DFT results

With r²SCAN+rVV10, we obtain for the 121Sb Mössbauer spectrum of Sr11Sb10 in I4/mmm an average isomer shift relative to InSb of 0.35 mm/s.
Calculations on Sb-121 Moessbauer spectrometry of Y6Fe2Sb in Immm, orthorhombic with r2SCAN meta-GGA yield an average isomer shift relative to InSb of 1.32 mm/s.
Calculations on Sb-121 Moessbauer spectrometry of LaMgSb3 in Pbcm, orthorhombic with r²SCAN+rVV10 yield an average isomer shift relative to InSb of -0.47 mm/s.